First-principles data

* InGa2P3 (space group P3m1), Cd substituting for Ga (site 3 of 4), 1 in 12: HSE calculated widest gap near the Fermi level 1.624 eV, calculated gap between filled and empty levels 0.000 eV
* TmZn3 (space group Pnma): r²SCAN shear modulus 49 GPa, Young's modulus 124 GPa
* BePo2Rb2 (space group Ibam): r²SCAN+rVV10 shifted to the HSE06 gap calculated onset above band gap 0.15 eV, onset of direct absorption at 10 per μm 3.18 eV, direct absorption at 589 nm 0.00 per μm, efficiency of an ideal solar cell 0.5 μm thick by direct absorption 12.5 %
* Ba2H6V (space group Fm-3m): r²SCAN shifted to the HSE06 gap onset of direct absorption at 10 per μm 3.51 eV, direct absorption at 589 nm 0.00 per μm, efficiency of an ideal solar cell 0.5 μm thick by direct absorption 2.5 %
* MnPtF6 (space group R-3): r²SCAN+U (remark: without LO-TO splitting) highest zone-center phonon 567 cm⁻¹
* La2NiZrS5 (space group Cmc21): HSE calculated least direct gap 0.47 eV, calculated band gap with spin-orbit coupling 0.48 eV, calculated least direct gap with spin-orbit coupling 0.48 eV
* Ni2SSe2Ta (space group P21/m): r²SCAN+rVV10 mean Bader charge (Ni) 0.15 e, mean Bader charge (Ta) 1.69 e, mean Bader charge (Se) -0.64 e, mean Bader charge (S) -0.72 e
* TaB2 (0001)/6H SiC (0001)B interface: r²SCAN+rVV10 shortest distance across 2.36 Å, interface dipole -0.16 eV
* IrSnTe4 (space group C2/m), +3% uniaxial strain along [001]: GGA-PBEsol lowest optical phonon at the zone centre (negative if imaginary) 56.55 cm⁻¹
* Gd3O24Y13 (space group C2), (110) face, terminated by YO3 over 2 Y, from the bulk band edges: HSE surface ionization energy 5.71 eV
* K2AlHF4 (space group P4/mmm): r²SCAN hole mass (along c) 2.8 m_e
* Al6CoPtRu4 (space group P4/mmm), under biaxial strain of +1% in the (001) plane, other dimensions fixed: GGA-PBEsol density of states within about 0.4 eV of the Fermi level 0.630 states/eV per atom, energy relative to the unstrained cell 3.629 meV/atom, mean in-plane stress, positive in tension 4.550 GPa